Simulation summary

Q: What does r²SCAN give for Mg2Ni2Ga3 (C2/m)?
A: The resistivity × MFP, worst axis is 21.9 ×10⁻¹⁶ Ω m².

Q: What does r²SCAN give for the Fe5Rh(100) surface (C2/m, no. 12) (8.6 Å thick film)?
A: The magnetic moment per atom is 2.63 μ_B/atom.